Task: estimate the r2SCAN + spin-orbit coupling result for Ca4BiSbS (space group I4mm) (remark: The undoped crystal's own electrons and holes change the coefficient by 10 μV/K or more up to 10¹⁸ per cm³ at 900 K, and the second set's often at heavier doping and lower temperature too. Those values hang on the gap, and on giving electrons and holes the same relaxation time. r2SCAN usually makes a gap too narrow).
Answer: undoped Seebeck coefficient (600 K) 71 μV/K and undoped Seebeck coefficient (900 K) 61 μV/K

Q: What does r2SCAN+rVV10 give for Ag$_2$CuHgCl$_6$ (space group P1, #1)?
A: The hole mass (at 11° from [101]) is 2.7 m_e, the hole mass (normal to the ac plane) is 13 m_e and the hole mass (at 9° from [10−1]) is 17 m_e.

Task: estimate the r2SCAN shifted to the HSE06 gap result for RbGa(SeO$_3$)(SeO$_4$) (space group R-3m, #166).
Answer: refractive index at long wavelengths 1.71, electronic permittivity 2.93, refractive index at 589 nm 1.73, birefringence at long wavelengths 0.064, birefringence at 589 nm 0.069 and Abbe number 46

Q: What does hybrid DFT (HSE06) give for Cs$_2$InCrI$_6$ (space group Fm-3m, #225) (remark: not the ground state)?
A: The magnetic moment is 0.30 μB per atom.

Task: estimate the r2SCAN with HSE06 band edges result for S vacancy in LaInS3 (space group Pnma) (site 4c at 0.35 0.25 0.51, in the growth that favours it most) (remark: further charges may be stable).
Answer: formation energy with Fermi level in mid gap 0.38 eV

Q: What does DFT (r2SCAN) give for MgB$_{12}$C$_2$ (space group Imma, #74)?
A: The static dielectric constant is 11.7.

Q: What does r2SCAN with HSE06 band edges give for Si on B's site in Ca3BN3 (space group P4/mmm)?
A: The transition level above valence band (-1/-2) is 1.33 eV and the transition level below conduction band (-1/-2) is 0.00 eV.

Q: What does DFT-PBEsol give for MgLa$_2$NbO$_6$ (space group R-3, #148)?
A: The density of states within about 0.2 eV of the Fermi level is 0.481 states/eV per atom.

Task: estimate the full matrix elements in PBEsol, on HSE06's bands result for copper aluminum ditelluride (space group P-4m2, #115) (carriers: electrons).
Answer: electron mobility from full matrix elements 850 cm²/(V s)

Q: What does DFT (r2SCAN) give for Hf$_3$SnO$_8$ (space group P2, #3)?
A: The vibrational free energy (50 K) is 67 meV/atom, the vibrational free energy (100 K) is 65 meV/atom, the vibrational free energy (200 K) is 56 meV/atom, the vibrational free energy (298 K) is 40 meV/atom, the vibrational free energy (600 K) is -46 meV/atom and the vibrational free energy (1000 K) is -215 meV/atom.

Task: estimate the DFT (r2SCAN) result for W$_5$Al (space group Cmmm, #65).
Answer: states at the Fermi level per eV per atom of its element (W 5d) 0.42 and states at the Fermi level per eV per atom of its element (Al 3p) 0.061

Q: What does DFT (r2SCAN) give for Sr$_2$ScZn$_3$Sn$_4$ (space group P-4m2, #115)?
A: The quadrupole coupling size (Sc) is 9.30 MHz and the highest NQR line (Sc) is 1.99 MHz.